Calculated properties

compound  symmetry  system  method  remark  result
brannerite-type zinc metavanadate  -  native vanadium interstitial  DD-RSH-CAM  further charges may be stable  transition level above valence band (+5/+4) 1.51 eV; transition level below conduction band (+5/+4) 3.36 eV; transition level above valence band (+4/+3) 1.61 eV; transition level below conduction band (+4/+3) 3.25 eV; transition level above valence band (+3/+2) 1.69 eV; transition level below conduction band (+3/+2) 3.18 eV
Mg2TeSe  P3m1  -  r²SCAN+rVV10  -  electron density of states mass 0.23 m_e; effective density of conduction states at 300 K 2.7e+18 per cm³; distance to the next conduction band 1.67 eV; hole mass 1.2 m_e; hole density of states mass 2.7 m_e; effective density of valence states at 300 K 1.1e+20 per cm³
Mg35ThB72  Cm  -  DFT-r2SCAN  -  density 2.92 g/cm³; energy above competing phases 60 meV/atom; cohesive energy 4.88 eV/atom; states at Fermi level 0.21 per eV per atom
Ni9FeNb2  P4/mmm  -  r²SCAN+SOC  -  spin magnetisation 0.40 T
zirconium germanate (ZrGeO4)  P4/nbm  (001)-plane biaxial strain: +2%  G0W0+BSE  -  binding energy of the lowest direct exciton 0.589 eV; energy of the lowest bright exciton 4.623 eV; refractive index at 589 nm with excitons 2.242
K2GeAs2  Ibam  Ge-site Sb (Sb(Ge))  r²SCAN+rVV10 with HSE06 band edges  -  transition level above valence band (+1/0) 0.70 eV; transition level below conduction band (+1/0) 0.88 eV; transition level above valence band (0/-1) 1.21 eV; transition level below conduction band (0/-1) 0.37 eV
Ba2MoO5  P1  -  DFT-r2SCAN  -  gap slope with pressure -73.1 meV/GPa; theoretical gap slope with log volume 3.13 eV; theoretical least direct gap slope with log volume 3.49 eV; hydrostatic bulk modulus 42.8 GPa
NiFeTa  Imma  -  DFT-r2SCAN  -  resistivity times mean free path along worst axis 15.9 ×10⁻¹⁶ Ω m²
Hf5Ge2Si2  Cmce  -  DFT-r2SCAN  -  energy of formation -0.79 eV per atom
GaFe4Ta  F-43m  -  DFT-r2SCAN  -  electrons per atom (filled shells, Ga 4p) 2.7; band centre from the Fermi level (filled shells, Ga 4p) -3.93 eV
In2Rh2Ba  I4/mmm  -  DFT-r2SCAN  -  electrons per atom (filled shells, Ba 5p) 5.9; band centre from the Fermi level (filled shells, Ba 5p) -13.66 eV; electrons per atom (filled shells, Rh 4d) 8.6; band centre from the Fermi level (filled shells, Rh 4d) -1.99 eV; electrons per atom (filled shells, In 5s) 1.3; band centre from the Fermi level (filled shells, In 5s) -5.93 eV
calcium selenogallate (CaGa2Se4)  I422  Ga vacancy (V(Ga))  r²SCAN+rVV10 with HSE06 band edges  -  zero phonon line (electron capture at charge -2) 0.94 eV; relaxation energy (electron capture at charge -2) 0.51 eV; mean phonon energy (electron capture at charge -2) 18 meV; lower bound on the Huang Rhys factor (electron capture at charge -2) 27.9; classical barrier to nonradiative capture (electron capture at charge -2) 0.09 eV; emission peak if radiative (electron capture at charge -2) 0.43 eV